1. Au6Ga2Ge in C2/m: r²SCAN orbital-resolved DOS at E_F for Au 5d (eV⁻¹ per Au atom) 0.093, orbital-resolved DOS at E_F for Ga 4s (eV⁻¹ per Ga atom) 0.13, orbital-resolved DOS at E_F for Ga 4p (eV⁻¹ per Ga atom) 0.30, orbital-resolved DOS at E_F for Ge 4s (eV⁻¹ per Ge atom) 0.089, orbital-resolved DOS at E_F for Ge 4p (eV⁻¹ per Ge atom) 0.42
2. HgLi₂Br₄ in I-4: HISS (remark: doubtful: it includes the strain energy of another functional's geometry) E − E(I-42m ordering) 0.638 meV/atom
3. D022 NbGa₃(001) covered by cubic CoSi(100): r2SCAN+rVV10 W_sep 2.96 J/m², shortest nearest-neighbor distance across the interface 2.26 Å, contact potential difference 0.24 eV
4. Cs2AgPbF6 in Fm-3m: r²SCAN avg. on-site spring constant k of Cs 28 N/m, avg. on-site spring constant k of Ag 122 N/m, avg. on-site spring constant k of Pb 182 N/m, avg. on-site spring constant k of F 41 N/m